Calculated properties

| Formula | Space group | System | Method | Remark | Result |
|---|---|---|---|---|---|
| ordered Hg<sub>0.5</sub>Cd<sub>0.25</sub>Zn<sub>0.25</sub>S | I-42m | - | r²SCAN | - | vibrational entropy at 50 K 16.6 J/(mol K); vibrational entropy at 100 K 33.4 J/(mol K); vibrational entropy at 200 K 59.2 J/(mol K); vibrational entropy at 298 K 77.2 J/(mol K); vibrational entropy at 600 K 110.6 J/(mol K); vibrational entropy at 1000 K 135.8 J/(mol K) |
| KPt<sub>5</sub>Ge<sub>2</sub> | Immm | - | r²SCAN | - | formation energy relative to the convex hull 1 meV atom⁻¹; atomisation energy per atom 5.04 eV per atom; density of states at the Fermi energy 0.38 per eV per atom; bare Sommerfeld coefficient 7.12 mJ/(mol K²); ρ 13.58 g/cm^3; formation enthalpy with spin-orbit coupling -0.379 eV per atom |
| Ca2GaNbO6 | P21/c | - | r²SCAN | - | vibrational entropy at 50 K 7 J/(mol K); vibrational entropy at 100 K 39 J/(mol K); vibrational entropy at 200 K 119 J/(mol K); vibrational entropy at 298 K 189 J/(mol K); vibrational entropy at 600 K 341 J/(mol K); vibrational entropy at 1000 K 463 J/(mol K) |
| Fe<sub>2</sub>TlSe<sub>3</sub> | Cmcm | at the lattice parameters of Fe<sub>2</sub>TlS<sub>3</sub> | PBEsol+DMFT | - | Sommerfeld constant 15.672 mJ/(mol K²) |
| V<sub>3</sub>Ni<sub>4</sub>Pt | I4/mmm | - | r²SCAN | - | formation energy relative to the convex hull 101 meV atom⁻¹; atomisation energy per atom 5.03 eV per atom; density of states at the Fermi energy 0.91 per eV per atom; bare Sommerfeld coefficient 17.12 mJ/(mol K²); ρ 10.1 g/cm^3; formation enthalpy with spin-orbit coupling -0.244 eV per atom |
| amorphous Al56P24Si13La7 oxide | - | - | r²SCAN+rVV10 | a learned potential made the glass | vibrational entropy S<sub>vib</sub> at 300 K 1.76 k_B per atom; zero-point vibrational energy 96.1 meV atom⁻¹ |
| GdNi<sub>4</sub>RhH<sub>7</sub> | F-43m | - | r²SCAN | - | formation energy relative to the convex hull 0.0 meV atom⁻¹; atomisation energy per atom 3.72 eV per atom; density of states at the Fermi energy 0.26 per eV per atom; bare Sommerfeld coefficient 8.1 mJ/(mol K²); ρ 8.14 g/cm^3 |
| Ag2CuTaTe4 | P-42m | - | r²SCAN+rVV10 | - | C<sub>V</sub>,m at 50 K 91.2 J/(mol K); C<sub>V</sub>,m at 100 K 152.8 J/(mol K); C<sub>V</sub>,m at 200 K 185.6 J/(mol K); C<sub>V</sub>,m at 298 K 192.8 J/(mol K); C<sub>V</sub>,m at 600 K 197.6 J/(mol K); C<sub>V</sub>,m at 1000 K 199.2 J/(mol K) |